{"compound": "UO2(O2)·4H2O", "space_group": "C2/c, No. 15", "method": "r2SCAN+rVV10", "root mean square displacement (RMSD) of U along the crystallographic a axis at 298 K [Å]": 0.099, "RMS atomic displacement (U, b axis, 298 K) [Å]": 0.133, "rms displacement of U along c at 298 K [Å]": 0.079, "root mean square displacement (RMSD) of O along the crystallographic a axis at 298 K [Å]": 0.126, "RMS atomic displacement (O, b axis, 298 K) [Å]": 0.179, "rms displacement of O along c at 298 K [Å]": 0.124}